Al5BiP4 in Pna21 / r2SCAN+rVV10 / unit cell volume (Z = 4): 889.6 Å³
In4NP3 in Amm2 / PET-OMAD-S (machine-learned potential) / cell volume V: 362.9 Å³ / number of atoms in the cell: 16
CsSnBi in P63mc / PET-OMat-S (machine-learned potential) / unit-cell volume (6 atoms): 273.5 Å³ / volume per atom: 45.58 Å³
Ga4AsBi3 in P-43m / HISS / unit cell volume (8 atoms): 230.9 Å³ / volume per atom: 28.86 Å³
CoNi3Si8 in Pmmm / PBE / conventional cell volume: 158.2 Å³ / number of atoms in the cell: 12
NbVMo3 in Cmcm / PET-OMAD-S (machine-learned potential) / unit cell volume (Z = 4): 304.1 Å³ / volume per atom: 15.20 Å³
Sc2SnO5 in Pbcn / r2SCAN+rVV10 / unit cell volume (Z = 4): 388.8 Å³
SnIn4Te7 in P-3m1 / r2SCAN+rVV10 / unit cell volume (Z = 1): 376.3 Å³
Mg2CdZnSeS3 in Pm / AM05 / cell volume: 186.3 Å³ / number of formula units Z: 1
Pd5NiGe4 in Pm / SevenNet-l3i5 (machine-learned potential) / unit-cell volume: 158.3 Å³ / number of formula units Z: 1
ThPd2Tl in Fm-3m / r2SCAN / unit cell volume: 342.1 Å³ / number of atoms in the cell: 16
NbNF2 in P21/c / r2SCAN+rVV10 / unit cell volume: 188.6 Å³ / number of atoms in the cell: 16
Cs3Lu2I9 in P-3m1 / PBE / volume of the unit cell (14 atoms): 671.9 Å³
Ca3Sb2As4 in C2/m / r2SCAN+rVV10 / unit cell volume: 459.0 Å³ / number of atoms in the cell: 18 / volume per atom: 25.50 Å³
SrFe2ZrO6 in R32 / rigid-ion Morse (force field) / unit-cell volume (hexagonal axes, Z = 3): 341.2 Å³ / volume per atom: 11.37 Å³
Cs3KAg2Sb2 in Pm / HSE06 / volume of the conventional unit cell: 330.1 Å³ / number of atoms in the cell: 8
lutetium trifluoride in P-3m1 / PBEsol / conventional cell volume (4 atoms): 55.14 Å³
Hf2Te3 in P-1 / r2SCAN+rVV10 / unit cell volume: 550.2 Å³ / number of formula units Z: 4
RbNbCl6 in C2/c / r2SCAN / cell volume (32 atoms): 905.3 Å³
Mn2O2(SeO4) in C2 / r2SCAN / cell volume V: 207.0 Å³ / number of formula units Z: 2 / volume per atom: 11.50 Å³
Y6PtCu2 in Immm / r2SCAN / unit cell volume (36 atoms): 892.8 Å³
YCo2Ga in Pmma / r2SCAN / cell volume V (Z = 2): 131.9 Å³ / volume per atom: 16.49 Å³
Ir8SiGe3 in Pm / HSE06 / volume of the conventional unit cell (12 atoms): 166.5 Å³ / volume per atom: 13.87 Å³
Ti2AlRh in P4/mmm / HSE06 / volume of the conventional unit cell (4 atoms): 59.96 Å³ / volume per atom: 14.99 Å³
bcc elemental silver / LAK / conventional cell volume (2 atoms): 39.09 Å³ / volume per atom: 19.54 Å³
La2PtSe4 in I-42d / PBEsol / unit cell volume (Z = 4): 823.8 Å³
CuIn5 in P4/mmm / HSE06 / cell volume (Z = 1): 141.8 Å³
bismuth tantalate in I41/a / PW91 / unit cell volume: 331.5 Å³ / number of formula units Z: 4
Fe4Rh in I4/m / r2SCAN / cell volume: 123.8 Å³ / number of formula units Z: 2
SnGeSi4 in C222 / PET-MAD-S 1.6 (machine-learned potential) / volume of the conventional unit cell: 547.6 Å³ / number of formula units Z: 4
WMoPt2 in Pmm2 / MACE-MPA-0 (machine-learned potential) / cell volume V: 61.17 Å³ / number of formula units Z: 1
scandium vanadate in Cmcm / r2SCAN / cell volume (Z = 4): 312.2 Å³ / volume per atom: 13.01 Å³